1. ordered Cd₀.₄Zn₀.₆S₀.₆Se₀.₄ (space group R3m): PET-MAD-S 1.6 (machine-learned potential) elastic tensor component C44 18.96 GPa, Poisson's ratio ν_H in the Hill approximation 0.333, v_L (polycrystal) 4.324 km/s, speed of sound (shear waves, polycrystal) 2.162 km/s, Debye temperature from elastic constants 253.8 K
2. KSrBr₃ (space group R3̄): r²SCAN+rVV10 ab-plane effective electron mass 0.39 m_e, electron effective mass along the c axis 0.41 m_e
3. BaSrGeS₄ (space group P2₁/m), -1.6% axial strain in the [100] direction: r2SCAN cell volume per atom 26.6 Å³ per atom
4. zinc blende GaAs (space group F4̄3m), As_Ga–As_Ga: HSE06 (remark: the host may rearrange around As_Ga–As_Ga(0); shallow levels aren't counted) lowest stable q 0 e
5. Bi₃TeCl₇ (space group P3m1): r²SCAN+rVV10 Bi–Cl nearest-neighbor distance 2.73 Å, Bi–Te nearest-neighbor distance 3.00 Å
6. amorphous 90.7TiO₂–9.3Ta₂O₅ (mol%): r²SCAN+rVV10 (remark: a learned potential made the glass) harmonic phonon specific heat at 100 K 0.196 J/(g K), harmonic phonon specific heat at 150 K 0.316 J/(g K), harmonic phonon specific heat at 200 K 0.412 J/(g K), harmonic phonon specific heat at 250 K 0.485 J/(g K), harmonic phonon specific heat at 300 K 0.539 J/(g K), harmonic phonon specific heat at 400 K 0.609 J/(g K)
7. Sc4Au3In (space group R-3m), at 3 GPa: PBEsol minimum optical phonon frequency ω_min at the Γ point (imaginary modes negative) 28.83 cm-1
8. C₉H₁₁ClCuN₆ (space group Pmn2₁): r²SCAN+rVV10 stiffness coefficient c11 29.3 GPa, stiffness coefficient c12 9.8 GPa, stiffness coefficient c13 8.4 GPa, stiffness coefficient c22 84.1 GPa, stiffness coefficient c23 10.7 GPa, stiffness coefficient c33 16.9 GPa